Calculated properties

hexagonal molybdenum ditelluride by r²SCAN+SOC (remark: The undoped crystal's own electrons and holes change the coefficient by 10 μV/K or more up to 10¹⁹ per cm³ at 900 K, and the second set's often at heavier doping and lower temperature too. Those values, of which some even have their sign reversed, hang on the gap, and on giving electrons and holes the same relaxation time. r2SCAN usually makes a gap too narrow. HSE06 gives these bands a gap of 1.15 eV) → n<sub>i</sub> at 600 K 4.8e+16 per cm³, n<sub>i</sub> at 900 K 1.8e+18 per cm³
LaMg<sub>3</sub> (Fm-3m), (100) face, terminated by half a layer of Mg, with LaMg beneath by r2SCAN → tensile surface stress τ averaged over in-plane directions 0.8 N/m
IrSF (R3m) by r²SCAN shifted to the HSE06 gap+SOC → computed absorption onset energy minus bandgap 0.72 eV, direct absorption onset at α = 10 μm⁻¹ 2.95 eV, absorption coefficient at 589 nm from direct transitions 0.00 per μm, ideal solar cell efficiency for a 0.5 μm thick absorber with direct absorption only 5.3 %
Ag<sub>3</sub>SF<sub>6</sub> (Cmc2<sub>1</sub>) by r²SCAN+rVV10 (remark: metallic, and in good metals electrons carry most of the heat) → bulk modulus divided by modulus of rigidity 4.70, longitudinal speed of sound 2.84 km s⁻¹, transverse speed of sound 1.16 km s⁻¹, average speed of sound 1.31 km s⁻¹, θ<sub>D</sub> 160 K, κ<sub>L</sub>,min 0.48 W/m·K
In<sub>5</sub>AlAs<sub>3</sub>Sb<sub>3</sub> (P3m1) by r2SCAN → frequency of the lowest Γ-point optical mode (negative values denote imaginary frequencies) 25.67 cm^-1
ScCu<sub>4</sub>Au (F-43m) by r2SCAN → 11 component of the elastic stiffness tensor in Voigt notation 215 GPa, 12 component of the elastic stiffness tensor in Voigt notation 111 GPa, 44 component of the elastic stiffness tensor in Voigt notation 56.7 GPa
Ba2ZnGaN (P21/m) by r²SCAN+rVV10 → EFG V<sub>zz</sub> (Zn) -14.5 ×10²¹ V/m², electric field gradient asymmetry η at the zinc nucleus 0.53, magnitude of C<sub>Q</sub>(Zn) 42.8 MHz, highest Zn NQR frequency 12.3 MHz, EFG V<sub>zz</sub> (Ga) -9.88 ×10²¹ V/m², electric field gradient asymmetry η at the gallium nucleus 0.27
silver phosphate (Ag<sub>3</sub>PO<sub>4</sub>) (C2/c) by r²SCAN+SOC (remark: The undoped crystal's own electrons and holes change the coefficient by 10 μV/K or more up to 10¹⁸ per cm³ at 600 K and up to 10¹⁹ at 900 K, and the second set's often at heavier doping and lower temperature too. Those values, of which some even have their sign reversed, hang on the gap, and on giving electrons and holes the same relaxation time. r2SCAN usually makes a gap too narrow. HSE06 gives these bands a gap of 1.76 eV) → thermopower S (undoped, best-conducting direction, 600 K) -364 uV/K, thermopower S (undoped, best-conducting direction, 900 K) -290 uV/K, Seebeck coeff. (intrinsic, 2nd most conductive direction, 600 K) -419 uV/K, Seebeck coeff. (intrinsic, 2nd most conductive direction, 900 K) -330 uV/K, 600 K undoped thermopower along the axis of third-highest σ -338 uV/K, 900 K undoped thermopower along the axis of third-highest σ -283 uV/K
Cs<sub>2</sub>GeSe<sub>4</sub> (C2/m), (001) face, Se-terminated, with Cs beneath, from the bulk band edges by HSE06 → surface electron affinity (EA) 2.42 eV
RbNaHgCl4 (P21/m) by r²SCAN+rVV10 → NN Hg–Cl separation 2.40 angstrom, NN Na–Cl separation 2.70 angstrom, NN Rb–Cl separation 3.26 angstrom
hexagonal Rb<sub>3</sub>Bi by r²SCAN+rVV10 → computed band gap 0.16 eV
TaRhGa (P-6m2) by r2SCAN → imaginary part of the interband dielectric function at 3 eV 19, imaginary part of the interband dielectric function at 5 eV 14
CaY<sub>2</sub>Ag<sub>3</sub> (P-3m1) by r2SCAN → CIELAB lightness L* 71, CIE 1976 a* coordinate -4, b* 4, C* 6
BiMnVO<sub>5</sub> (P-1), at 300 kelvin by r²SCAN+U → phononic part of the thermal conductivity for heat flow along the crystallographic a axis 3.4 W/m·K, phonon thermal conductivity along b 3.0 W/m·K, κ<sub>lat</sub> (c axis) 3.5 W/m·K
La2Pd17 (R-3m), double counting: fixed, bands: pbesol, kelvin: 600 by PBEsol+DMFT at 600 K with a fixed double counting → proportion of states on the magnetic ions at the poorer edge of the DMFT band gap, defined as 0 if the gap is absent or set by a broad band 0.00 %
LaPt<sub>5</sub>Ge<sub>2</sub> (Immm) by r2SCAN → imaginary part of the interband dielectric function at 3 eV 13, imaginary part of the interband dielectric function at 5 eV 7.7
cesium ozonide (CsO<sub>3</sub>) (P2<sub>1</sub>/c) by r2SCAN → E_above_hull 52 meV atom⁻¹, cohesive energy E<sub>c</sub> 2.98 eV per atom, mass per unit volume 3.67 g/cm3
Zr<sub>4</sub>TaWAu<sub>2</sub> (Pmma), (2,2) superlattice by SevenNet-l3i5 (machine-learned potential) → mean atomic volume 20.3 Å3/atom
half-Heusler YPdSb (F-43m) by HSE06+SOC → S (undoped, 300 K) 207 uV/K, S (undoped, 600 K) 71 uV/K, S (undoped, 900 K) 31 uV/K
SrRu2O6 (P-31m), -1.6% biaxial strain in the (10-10) plane by PBEsol → frequency of the lowest Γ-point optical mode (negative values denote imaginary frequencies) 99.91 cm^-1
Ta2Mo (I4/mmm) by r2SCAN → imaginary part of the interband dielectric function at 3 eV 22, imaginary part of the interband dielectric function at 5 eV 17
NdInOSe<sub>2</sub> (P4/nmm), P = 4.5 GPa by PBEsol → net magnetization 0.57 μ_B/atom
GeSi<sub>3</sub> (P-4m2) by PBEsol → frequency of the lowest Γ-point optical mode (negative values denote imaginary frequencies) 116.0 cm^-1, lattice thermal conductivity (κ<sub>xx</sub> + κ<sub>yy</sub> + κ<sub>zz</sub>)/3 at 300 K 72.24 W/m·K, 300 K lattice thermal conductivity (LTC) transverse to the c axis 75.98 W/m·K, mean κ<sub>lat</sub> of the monoisotopic crystal at T = 300 K 79.53 W/m·K; vs lab value: Si0.75Ge0.25 (alloy, amorphous): thermal conductivity = 0.76 W/(m K) (298 K, sputtered film, out-of-plane)
MgPd<sub>4</sub>Sb (C2/m) by r2SCAN → computed band gap 0.00 eV
KMnF<sub>4</sub>·H<sub>2</sub>O (C2/c) by r²SCAN+U → computed E<sub>g</sub> (direct) 2.08 eV
Cd<sub>2</sub>MnTe<sub>3</sub> (Imm2) by r2SCAN → mean atomic volume 33.9 Å3/atom
YCu<sub>3</sub>Al<sub>2</sub> (Cmmm) by PET-MAD-S 1.6 (machine-learned potential) → G<sub>Hill</sub> 66.88 GPa, Young's modulus E in the Hill approximation 165.0 GPa, VRH Poisson's ratio 0.234, longitudinal sound speed in the polycrystalline material 5.715 km s⁻¹, shear sound speed (polycrystalline) 3.370 km s⁻¹, θ<sub>D</sub>^el 444.2 K
Ti3TaGa2N2 (P3m1), Sn substituting for Ti (site 2 of 3), 1 in 12 by r2SCAN → density of states within about 0.4 eV of the Fermi energy 0.424 states/eV per atom
α-CoSn<sub>3</sub>, spin-unpolarized by r²SCAN+rVV10 → shear modulus 54.3 GPa, Young's modulus 135 GPa; vs lab value: CoSn3 (phase not stated): Young's modulus = 98 GPa
La<sub>2</sub>Co<sub>2</sub>Rh<sub>3</sub>B<sub>4</sub> (Fmmm) by r2SCAN → 44 component of the elastic stiffness tensor in Voigt notation 85.6 GPa, 55 component of the elastic stiffness tensor in Voigt notation 103 GPa, 66 component of the elastic stiffness tensor in Voigt notation 95.2 GPa
Sc<sub>5</sub>S<sub>7</sub> (C2/m) by r2SCAN → mean atomic volume 19.3 Å3/atom
Nb<sub>4</sub>CoSi (P4/mcc), (101) face, spin-unpolarized by r2SCAN → specific surface energy 2.59 J m-2